Simulation summary

crystal & space group & functional & splitting between the top valence band and the next same-spin band [eV] \\
\hline
orthorhombic CoPa2SnO8 & Cmmm & r²SCAN+U & 0.00 \\
monoclinic K2BiNpS4 & P2/m & r²SCAN+rVV10 & 0.04 \\
monoclinic MnGeO2Br & P21/m & r²SCAN+U+rVV10 & 0.00 \\
monoclinic Sc2Ti4O9 & Cc & r²SCAN+U & 0.00 \\
orthorhombic CsTiS2 & Ama2 & r²SCAN+rVV10 & 0.00 \\
orthorhombic Ba2MnHfSe5 & Cmc21 & r²SCAN+rVV10 & 0.00 \\
monoclinic CsAgMoBr6 & C2 & r²SCAN+U+rVV10 & 0.00 \\
tetragonal BiCmO2Cl2 & P4mm & r2SCAN & 0.00 \\
rhombohedral Ba4Mn3TiO12 & R-3m & r²SCAN+U & 0.00 \\
monoclinic BaW(PO4)2 & C2/m & r²SCAN+U & 0.41 \\
triclinic Na2CrCl2F2 & P-1 & r²SCAN+U & 0.85 \\
Rb2GdTbS4 & P-3m1 & r²SCAN+rVV10 & 0.00 \\
trigonal NiSnBr6 & P-31c & r²SCAN+U+rVV10 & 0.00 \\
tetragonal BaPbCu2F8 & I422 & r2SCAN & 0.00 \\
BiMnAlO5 & Pbam & r²SCAN+U & 0.21 \\
AcRuO4Cl & C2/m & r2SCAN & 0.06 \\